Calculated properties

Task: estimate the Stillinger-Weber (force field) result for Hg₄Se₂STe (I4̄2m, no. 121).
Answer: unit cell volume 457.9 Å³ and number of formula units Z 2

Q: What does RPBE give for ordered Ga₀.₅Al₀.₅Bi (P4̄m2, no. 115)?
A: The unit cell volume is 137.7 Å³, the number of atoms in the cell is 4 and the volume per atom is 34.44 Å³.

Task: estimate the DFT-PBEsol result for Fe₆SiSn₂ (P6̄2m, no. 189).
Answer: unit cell volume 120.9 Å³ and number of formula units Z 1

Q: What does r2SCAN+U give for CaCrO(PO₄) (C2/c, no. 15)?
A: The unit cell volume (Z = 4) is 359.0 Å³ and the volume per atom is 11.22 Å³.

Task: estimate the DFT-PBEsol result for La2SbSe (R-3m).
Answer: unit cell volume (hexagonal axes, Z = 3) 364.7 Å³

Task: estimate the r2SCAN+rVV10 result for Sc₂Ge (Pnma, no. 62).
Answer: unit cell volume (Z = 4) 239.3 Å³ and volume per atom 19.94 Å³

Q: What does r2SCAN+U give for AlMo₂(BO₃)₃ (P321, no. 150)?
A: The unit cell volume is 282.6 Å³, the number of formula units Z is 2 and the volume per atom is 9.420 Å³.

Q: What does DFT-r2SCAN give for Sc₃TiNi₂Pd₂ (F222, no. 22)?
A: The unit cell volume (32 atoms) is 524.2 Å³.

Task: estimate the vdW-DF-cx result for LiGdF4 (I41/a).
Answer: unit cell volume 301.0 Å³ and number of atoms in the cell 24

Q: What does r2SCAN-L give for calcium monoaluminate (P2₁/m, no. 11)?
A: The unit cell volume is 144.5 Å³ and the number of atoms in the cell is 14.

Q: What does DFT-r2SCAN give for zirconium(III) nitride (P6₃/mmc, no. 194)?
A: The unit cell volume (Z = 2) is 48.28 Å³.

Task: estimate the r2SCAN+rVV10 result for V3NiSb5 (Cmc21).
Answer: unit cell volume (Z = 4) 720.0 Å³ and volume per atom 20.00 Å³

Q: What does PET-MAD-S 1.6 (machine-learned potential) give for Ti4GeC3 (P-43m)?
A: The unit cell volume (Z = 1) is 121.9 Å³.

Q: What does CHGNet 0.3.0+D3(BJ) (machine-learned potential) give for scheelite hafnium germanate?
A: The unit cell volume is 249.6 Å³, the number of atoms in the cell is 24 and the volume per atom is 10.40 Å³.

Task: estimate the DFT-PBEsol result for HfMn₃Fe₃SiGe₅ (P2, no. 3).
Answer: unit cell volume (13 atoms) 169.7 Å³

Q: What does DFT-HSE06 give for Ti3Pd2PtIn3 (P-62m)?
A: The unit cell volume (9 atoms) is 157.9 Å³.

Task: estimate the DFT-r2SCAN result for Zn₂ZrO₄ (Pbam, no. 55).
Answer: unit cell volume 165.6 Å³ and number of formula units Z 2

Task: estimate the DFT-HSE06 result for Hf₂In₂N (R3̄m, no. 166).
Answer: unit cell volume (hexagonal axes) 280.0 Å³ and number of atoms in the cell 15

Q: What does DFT-r2SCAN give for LaIn₃O₆ (P2₁/m, no. 11)?
A: The unit cell volume is 260.8 Å³ and the number of formula units Z is 2.

Task: estimate the SevenNet-0 (machine-learned potential) result for ZrW₂N₃ (Cm, no. 8) (remark: doubtful: it relaxed to a cell whose proportions differ from the given one's by over 8%).
Answer: unit cell volume (12 atoms) 135.4 Å³

Q: What does EAM (force field) give for WMoPt₄ (P4/mmm, no. 123)?
A: The unit cell volume is 93.48 Å³ and the number of formula units Z is 1.

Task: estimate the DFT-PBEsol result for PaSi₃ (Pm3̄m, no. 221).
Answer: unit cell volume 67.56 Å³ and number of atoms in the cell 4

Task: estimate the revPBE result for α-diplatinum silicide.
Answer: unit cell volume 96.48 Å³ and number of atoms in the cell 6

Q: What does rev-vdW-DF2 give for Ge₂Si₃C₃Sn₂ (R3m, no. 160)?
A: The unit cell volume (hexagonal axes) is 502.0 Å³ and the number of atoms in the cell is 30.

Task: estimate the DFT-r2SCAN result for KGe₂N₃ (Pbcn, no. 60).
Answer: unit cell volume 313.2 Å³, number of atoms in the cell 24 and volume per atom 13.05 Å³

Task: estimate the HSE12+SOC result for CaAuIn₃ (I4mm, no. 107).
Answer: unit cell volume (10 atoms) 251.1 Å³ and volume per atom 25.11 Å³

Q: What does HISS give for Y4C3 (I-43d)?
A: The unit cell volume (28 atoms) is 482.6 Å³.

Task: estimate the PET-MAD-S 1.6 (machine-learned potential) result for Ba₂IrCuIn₄ (Amm2, no. 38).
Answer: unit cell volume 424.0 Å³ and number of atoms in the cell 16

Q: What does DFT-r2SCAN give for Ta₃GaSi (Cmmm, no. 65)?
A: The unit cell volume is 320.0 Å³ and the number of atoms in the cell is 20.

Q: What does DFT-PBEsol give for Sc3GaAl2N6 (P3m1)?
A: The unit cell volume (12 atoms) is 149.0 Å³.

Task: estimate the vdW-DF3-opt2 result for Mg₃CdSe₄ (Cmmm, no. 65).
Answer: unit cell volume 339.9 Å³ and number of formula units Z 2

Task: estimate the DFT-PBEsol result for Li₇Cu (Fm3̄m, no. 225).
Answer: unit cell volume (Z = 4) 536.8 Å³